triclinic Sn3In4O12 (space group P1, #1), at 300 K by DFT (r2SCAN) → median mean free path of heat carriers 34 nm, thermal-conductivity-weighted median phonon group velocity 3.2 km s⁻¹, median lifetime of heat-carrying phonons 11 ps
monoclinic Zn2Te3O8 (space group C2/c, #15), at 300 K by DFT (r2SCAN) → median mean free path of heat carriers 13 nm, thermal-conductivity-weighted median phonon group velocity 1.9 km s⁻¹, median lifetime of heat-carrying phonons 6.6 ps
AgSc5Se8 (space group F-43m), at 300 K by r2SCAN+rVV10 → median mean free path of heat carriers 52 nm, thermal-conductivity-weighted median phonon group velocity 1.9 km s⁻¹, median lifetime of heat-carrying phonons 22 ps
monoclinic SrGeS2 (space group Pm, #6), at 300 K by DFT (r2SCAN) → median mean free path of heat carriers 16 nm, thermal-conductivity-weighted median phonon group velocity 2.5 km s⁻¹, median lifetime of heat-carrying phonons 5.8 ps
orthorhombic ZnK2Si2O6 (space group C222_1, #20), at 300 K by DFT (r2SCAN) → median mean free path of heat carriers 4.5 nm, thermal-conductivity-weighted median phonon group velocity 2.2 km s⁻¹, median lifetime of heat-carrying phonons 2.5 ps
rock-salt SrTe (space group Fm-3m, #225), at 600 K by r2SCAN+rVV10 → median mean free path of heat carriers 15 nm, thermal-conductivity-weighted median phonon group velocity 1.9 km s⁻¹, median lifetime of heat-carrying phonons 7.1 ps
hexagonal Rh2Cs3F9 (space group P6_3/mmc, #194), at 300 K by DFT (r2SCAN) → median mean free path of heat carriers 9.5 nm, thermal-conductivity-weighted median phonon group velocity 1.3 km s⁻¹, median lifetime of heat-carrying phonons 7.0 ps
rhombohedral CaSb2Te4 (space group R-3m, #166), at 300 K by r2SCAN+rVV10 → median mean free path of heat carriers 20 nm, thermal-conductivity-weighted median phonon group velocity 1.4 km s⁻¹, median lifetime of heat-carrying phonons 13 ps
triclinic MgMn2P2O8 (space group P-1, #2), at 600 K by r2SCAN+U → median mean free path of heat carriers 10 nm, thermal-conductivity-weighted median phonon group velocity 3.3 km s⁻¹, median lifetime of heat-carrying phonons 2.8 ps
rhombohedral CrP2S6 (space group R3, #146), at 600 K by r2SCAN+rVV10 → median mean free path of heat carriers 26 nm, thermal-conductivity-weighted median phonon group velocity 2.9 km s⁻¹, median lifetime of heat-carrying phonons 7.7 ps
monoclinic VMgSi2O6 (space group C2/c, #15), at 600 K by r2SCAN+U → median mean free path of heat carriers 12 nm, thermal-conductivity-weighted median phonon group velocity 3.9 km s⁻¹, median lifetime of heat-carrying phonons 2.8 ps
antifluorite Li2Se, at 300 K by DFT (r2SCAN) → median mean free path of heat carriers 35 nm, thermal-conductivity-weighted median phonon group velocity 2.8 km s⁻¹, median lifetime of heat-carrying phonons 12 ps